At the DFT (r2SCAN) level, CeNiAsO (P4/nmm) shows a PDOS(EF) of cerium 5d orbitals per eV per atom of Ce of 0.21, a PDOS(EF) of cerium 4f orbitals per eV per atom of Ce of 2.07, a PDOS(EF) of nickel 3d orbitals per eV per atom of Ni of 0.74, a PDOS(EF) of arsenic 4s orbitals per eV per atom of As of 0.018, a PDOS(EF) of arsenic 4p orbitals per eV per atom of As of 0.45 and a PDOS(EF) of oxygen 2p orbitals per eV per atom of O of 0.042.
At the HSE06 + SOC level, rock-salt germanium selenide shows an undoped Seebeck coefficient α at 300 K (scattering rate ∝ DOS) of 248 μV/K, an undoped Seebeck coefficient α at 600 K (scattering rate ∝ DOS) of 154 μV/K and an undoped Seebeck coefficient α at 900 K (scattering rate ∝ DOS) of 118 μV/K.
According to r2SCAN+U, CrCuFeO4 (P4122) has a Pugh's ductility index (B/G) of 2.42, a longitudinal elastic wave velocity (vl) of 7.15 km s⁻¹, a shear wave velocity of 3.69 km s⁻¹, an average speed of sound of 4.13 km s⁻¹, a Debye characteristic temperature of 564 K and a minimum lattice thermal conductivity κ_min of 1.7 W/(m K).
At the hybrid DFT (HSE06) level, ordered ZnGa0.5Al0.5 (C2/m) (under 4 GPa) shows a lowest ω_opt(Γ) (< 0 if imaginary) of 78.48 1/cm.
At the hybrid DFT (HSE06) level, a substitutional La impurity at the Hf site in amorphous O0.625Al0.25Hf0.125 (site-averaged) (remark: this method failed its lab check; a learned potential made the glass) shows an ε(0/-) − Ev of 1.15 eV and an Ec − ε(0/-) of 4.58 eV.
At the DFT (r2SCAN) level, Nb2Ni2Ru (P4/mbm) shows a real dielectric function ε1(633 nm) of 15 and an optical dielectric constant (imaginary part, 633 nm) of 30.
According to DFT (r2SCAN), amorphous SiCaBAlOxNy (Si:Ca:B:Al = 56:27:11:6, O:N = 54:46) (remark: a learned potential made the glass) has a DC dielectric constant of 9.165.
According to DFT (r2SCAN), HfO8P2Sr (P-3) has a modulus of elasticity in shear of 33.0 GPa, a Young's modulus (Y) of 76.4 GPa, a Poisson ratio (ν) of 0.16, a ρ of 4.60 g/cm³, a B of 31.3 GPa and a universal anisotropy index A^U of 3.2.
According to DFT (r2SCAN), ordered Zr0.5Ti1.5Ge (I4mm) has a volume of 17 Å³ per atom.
At the DFT-PBEsol level, A15 V3Au (Pm-3n) (+0.75% biaxial strain in the (111) plane) shows a calculated energy band gap of 0.0 eV. Measurements on unstrained V3Au (A15, Pm-3n) find a band gap of 0 eV (a metal, no gap).
According to DFT (r2SCAN), CuFe2Rh (Cmmm) has a DOS(EF) of 0.56 per eV per atom.
According to hybrid DFT (HSE06), Ag2GeHgSe2Te2 (C2) has a calculated energy band gap of 0.7 eV.
According to SevenNet-0 (machine-learned potential), FePd5Ru2 (I4/mmm) (remark: not the ground state) has a lowest ω_opt(Γ) (< 0 if imaginary) of -187.3 1/cm.
At the DFT (r2SCAN) level, In2MoO9Ra3 (P-3m1) shows an average Bader charge of Ra of 1.63 e, an average Bader charge of In of 1.95 e, an average Bader charge of Mo of 2.83 e and an average Bader charge of O of -1.29 e.
According to hybrid DFT (HSE06), RaCu2GeS4 (P3121) has a calculated minimum direct band gap of 2.39 eV, a calculated band gap with SOC of 2.37 eV, a ρ of 5.09 g/cm³ and a signed distance to the hull of all other phases (positive above) of -13 meV atom⁻¹.
According to r2SCAN+rVV10 with HSE06 band edges, F-43m InSb(110) on F-43m YNiBi(110) has a barrier height for holes going from InSb to YNiBi of -0.54 eV.
According to DFT (r2SCAN), a (111)-oriented GaHf2Si surface (P21/m) has a work function of 4.4 eV.
According to DFT-PBEsol, Hg3S2Se (Imm2) (same cell size and shape as Cd3S2Se) has a lowest ω_opt(Γ) (< 0 if imaginary) of 18.98 1/cm.
At the r2SCAN, against HSE06's band edges level, interstitial Al in ScAl3N4 (Cm) shows an acceptor CTL w.r.t. VBM of 4.75 eV.
According to r2SCAN shifted to the HSE06 gap, Bi6ScNb3O18 (P1) has a direct-transition absorption onset at α = 1 × 10⁴ cm⁻¹ of 4.40 eV, a calculated energy difference ΔE (absorption onset minus band gap) of 0.59 eV, a direct-transition absorption onset at α = 10 × 10⁴ cm⁻¹ of 4.79 eV, a direct optical absorption coefficient α at λ = 589 nm of 0.00 per μm and an ideal PCE at 0.5 μm absorber thickness (direct transitions only) of 0.0 %.
According to DFT (r2SCAN), ordered Na0.5Li2.5Sn2 (R3m) has an imaginary dielectric function ε2 (interband only) at 3 eV of 21 and an imaginary dielectric function ε2 (interband only) at 5 eV of 4.6.
At the DFT (r2SCAN) level, Sr2Pt3Zn4Al (P-4m2) shows a DOS(EF) of 0.40 per eV per atom.
At the DFT (r2SCAN) level, LiO6ScSi2 pyroxene (C2/c) shows an ωLO,max of 1166 1/cm.
According to DFT (r2SCAN), Ba3YRhO6 (R-3c) has an in-plane (ab) hole effective mass of 8.6 m_0 and a c-axis hole effective mass of 5.3 m_0.